Calculated properties

Formula & Symmetry & Functional & Average spin moment per O atom including induced moments [Bohr magnetons] \\
\hline
K$_{3}$Sr(BO$_{3}$)$_{2}$ & #164 & DFT-r2SCAN & 0.17 \\